When orthorhombic CsTaNbTe₄ (cesium tantalum niobium telluride) (space group Pmm2, #25) is calculated with vdW-DF3-opt2, the unit-cell volume is 231.3 Å³, the number of atoms in the cell is 7 and the volume per atom is 33.04 Å³.
When monoclinic AgGeSiTe₄ (space group C2, #5) is calculated with r2SCAN+rVV10, the volume of the unit cell is 421.1 Å³ and the number of atoms in the cell is 14.
We ran rigid-ion Morse (force field) on Mg2GeO4 (space group Fd-3m) and found that its cell volume V is 580.6 Å³, its number of atoms in the cell is 56 and its volume per atom is 10.37 Å³.
We ran rev-vdW-DF2 on ZnPb2SiO5 (space group P3m1) and found that its volume of the conventional unit cell is 129.9 Å³, its number of formula units Z is 1 and its volume per atom is 14.43 Å³.
When orthorhombic Sc₂Pt₃Si₅ (scandium platinum silicide) (space group Cmc2₁, #36) is calculated with r2SCAN, the unit cell volume is 630.8 Å³ and the number of atoms in the cell is 40.
We ran PET-OMAD-S (machine-learned potential) on cubic intermetallic Li₂Sn (space group Fm-3m, #225) and found that its volume of the unit cell is 270.9 Å³ and its number of atoms in the cell is 12.
When orthorhombic BaSr₅ZrO₈ (barium strontium zirconium oxide) (space group Immm, #71) is calculated with r2SCAN, the volume of the conventional unit cell is 541.8 Å³ and the number of formula units Z is 2.
When Cs2SnSb2 (space group Ibam) is calculated with PBEsol, the unit cell volume (20 atoms) is 916.1 Å³ and the volume per atom is 45.81 Å³.
When rhombohedral CaGa₂As₂ (calcium gallium arsenide) (space group R-3m, #166) is calculated with PBE, the conventional cell volume (hexagonal axes) is 356.0 Å³ and the number of formula units Z is 3.
When monoclinic NaLiV₂Mo₂O₁₂ (space group C2/m, #12) is calculated with r2SCAN+rVV10, the volume of the conventional unit cell is 878.4 Å³ and the number of formula units Z is 4.
We ran vdW-DF2 on trigonal SiSb₄Se₇ (space group P-3m1, #164) and found that its unit cell volume (12 atoms) is 366.3 Å³ and its volume per atom is 30.53 Å³.
When rhombohedral BaTiO₃ is calculated with MACE-MPA-0 (machine-learned potential), the volume of the conventional unit cell (hexagonal axes) is 202.3 Å³ and the number of formula units Z is 3.
When cubic GeI₄ (space group P-43m, #215) is calculated with rev-vdW-DF2, the conventional cell volume (5 atoms) is 215.5 Å³.
We ran PBEsol on tetragonal ordered Mg₀.₄Cd₀.₆Te (space group I-4m2, #119) and found that its cell volume V is 676.9 Å³ and its number of atoms in the cell is 20.
We ran MACE-MPA-0+D3(BJ) (machine-learned potential) on orthorhombic ordered Mg₀.₂₅Cd₀.₇₅S₀.₅Te₀.₅ (space group Fmm2, #42) and found that its unit cell volume is 935.1 Å³ and its number of atoms in the cell is 32.
When Cd2MgZnS3Te (space group Pm) is calculated with PET-MAD-S 1.6 (machine-learned potential), the unit-cell volume is 203.4 Å³ and the number of atoms in the cell is 8.
We ran WC on 1T-Li₂NiO₂ and found that its unit-cell volume (Z = 1) is 41.86 Å³.
We ran r2SCAN+rVV10 on C15 HoPt₂ and found that its volume of the unit cell is 435.8 Å³, its number of atoms in the cell is 24 and its volume per atom is 18.16 Å³.
When hexagonal Y₂CSe (space group P6₃/mmc, #194) is calculated with r2SCAN, the unit cell volume (Z = 2) is 162.7 Å³.
We ran PBE on rock-salt CaO (space group Fm-3m) and found that its cell volume V is 113.1 Å³ and its number of atoms in the cell is 8.
When rhombohedral BaZr₂SnO₆ (barium zirconium tin oxide) (space group R3m, #160) is calculated with r2SCAN, the volume of the unit cell (hexagonal axes) is 447.0 Å³ and the number of formula units Z is 3.
When triclinic Rb₂Au₂ICl₅ (space group P1, #1) is calculated with PBEsol, the unit cell volume is 303.0 Å³, the number of formula units Z is 1 and the volume per atom is 30.30 Å³.
When orthorhombic intermetallic Pd₇PtSn (space group Fmm2, #42) is calculated with optPBE-vdW, the volume of the conventional unit cell is 576.3 Å³ and the number of formula units Z is 4.
When β-quartz GeO₂ (space group P6₂22, #180) is calculated with CHGNet 0.3.0 (machine-learned potential), the unit-cell volume (Z = 3) is 151.4 Å³ and the volume per atom is 16.82 Å³.